Q: What does r²SCAN give for monoclinic Hf2N2Te (space group C2/c, no. 15)?
A: The density is 9.07 g/cm3, the formation energy with respect to competing phases is -44 meV atom⁻¹ and the E_coh is 6.57 eV atom⁻¹.

Q: What does r²SCAN give for hexagonal sodium sulphide (space group P-62m, no. 189)?
A: The density is 2.06 g/cm3, the formation energy with respect to competing phases is 42 meV atom⁻¹ and the E_coh is 2.93 eV atom⁻¹.
In experiments on Na2S (Fm-3m), the density is 1.9 g/cm³ and the cohesive energy is 208 kcal/mol (298 K).

Task: estimate the r2SCAN+rVV10 result for tetragonal calcium silicon nitride (space group I-42d, no. 122).
Answer: density 3.36 g/cm3, formation energy with respect to competing phases -60 meV atom⁻¹ and E_coh 5.65 eV atom⁻¹

Q: What does r2SCAN+U give for monoclinic MnVSiO5 (space group Cc, no. 9)?
A: The density is 4.14 g/cm3 and the formation energy with respect to competing phases is 22 meV atom⁻¹.

Task: estimate the r2SCAN+rVV10 result for rhombohedral Sc2CS (space group R-3m, no. 166).
Answer: density 3.67 g/cm3, formation energy with respect to competing phases -63 meV atom⁻¹ and E_coh 6.39 eV atom⁻¹

Task: estimate the r²SCAN result for orthorhombic Lu12Ni5Al2 (space group Imm2, no. 44).
Answer: density 9.62 g/cm3, formation energy with respect to competing phases 60 meV atom⁻¹, E_coh 4.65 eV atom⁻¹ and DOS at the Fermi level 0.60 per eV per atom

Task: estimate the r2SCAN+rVV10 result for TlLuSe2 (space group P-3m1).
Answer: density 8.04 g/cm3 and E_coh 4.60 eV atom⁻¹

Task: estimate the PBE result for Li2CuO5 (space group Amm2).
Answer: density 3.27 g/cm3, formation energy with respect to competing phases 86 meV atom⁻¹, E_coh 3.63 eV atom⁻¹ and DOS at the Fermi level 0.15 per eV per atom

Q: What does r²SCAN give for CuBe4As3 (space group Ibca)?
A: The density is 4.60 g/cm3, the formation energy with respect to competing phases is 83 meV atom⁻¹ and the E_coh is 3.57 eV atom⁻¹.

Task: estimate the r²SCAN result for HfRuSi (space group Ima2).
Answer: density 11.00 g/cm3, formation energy with respect to competing phases -105 meV atom⁻¹, E_coh 6.77 eV atom⁻¹ and DOS at the Fermi level 0.32 per eV per atom

Task: estimate the r²SCAN result for monoclinic niobium(V) oxide (space group P2/m, no. 10).
Answer: density 5.15 g/cm3, formation energy with respect to competing phases 32 meV atom⁻¹ and E_coh 6.72 eV atom⁻¹
Experimentally, Nb2O5 (phase not stated) has a density of 4.47 g/cm³ (theoretical (fully dense)) and a cohesive energy of 6.79 eV per atom.

Q: What does r2SCAN+rVV10 give for CsH (space group P63/mmc)?
A: The density is 3.69 g/cm3 and the E_coh is 1.85 eV atom⁻¹.
Experiment gives CsH (Fm-3m) a cohesive energy of 82.7 kcal/mol, or 1.79 eV per atom (298 K). Experiment gives CsH (rock salt, Fm-3m) a density of 3.41 g/cm³ (X-ray density).

Q: What does r²SCAN give for orthorhombic ordered Sr1.5Ca0.5Bi (space group Immm, no. 71)?
A: The density is 5.25 g/cm3, the formation energy with respect to competing phases is 21 meV atom⁻¹ and the E_coh is 2.97 eV atom⁻¹.

Q: What does r²SCAN give for Li3IrPd2 (space group P-3m1)?
A: The density is 8.72 g/cm3 and the DOS at the Fermi level is 0.46 per eV per atom.

Q: What does r²SCAN give for orthorhombic TmAu3 (space group Pmmn, no. 59)?
A: The density is 16.48 g/cm3, the formation energy with respect to competing phases is -14 meV atom⁻¹ and the DOS at the Fermi level is 0.31 per eV per atom.

Task: estimate the r2SCAN+rVV10 result for rhombohedral PbCdO3 (space group R3c, no. 161).
Answer: density 8.97 g/cm3, E_coh 3.76 eV atom⁻¹ and DOS at the Fermi level 0.007 per eV per atom